r2SCAN meta-GGA predicts that triclinic BaZn2(BO3)2 [P-1] has an electron mass (at 16° from the normal to the bc plane) of 0.46 m_e, an electron mass (at 7° from [01−1]) of 0.50 m_e and an electron mass (at 7° from [111]) of 0.61 m_e.
r2SCAN meta-GGA gives amorphous Mo59Nb25Ti16 (remark: a learned potential made the glass; some cells are partly ordered) a harmonic heat capacity (500 K) of 0.279 J/(g K) and a harmonic heat capacity (600 K) of 0.281 J/(g K).